DFT results

According to LAK, Mg2AgPtSb2 in P-4m2 has a volume of the unit cell of 136.9 Å³, a number of atoms in the cell of 6 and a volume per atom of 22.81 Å³. According to r2SCAN, Lu2ScGa3O9 in P63cm has a volume of the unit cell (30 atoms) of 344.4 Å³. At the BEEF-vdW level, Sc3PdGa3Ge2 in P-62m shows a volume of the unit cell (Z = 1) of 161.6 Å³ and a volume per atom of 17.95 Å³. According to PBEsol, AuLi4 in I4/m has a volume of the unit cell (10 atoms) of 156.6 Å³. According to r2SCAN+U+rVV10, Sn3VO5 in P4mm has a volume of the unit cell of 132.6 Å³ and a number of atoms in the cell of 9. According to PBEsol, β-pyrochlore RbOs2O6 has a volume of the unit cell (Z = 8) of 1045 Å³ and a volume per atom of 14.51 Å³. At the SevenNet-0 (machine-learned potential) level, RuRhAl in Pmmm shows a volume of the unit cell (Z = 1) of 51.55 Å³. According to PET-OMat-S (machine-learned potential), Sc3RuPt2 in P4/mmm has a volume of the unit cell (6 atoms) of 104.7 Å³.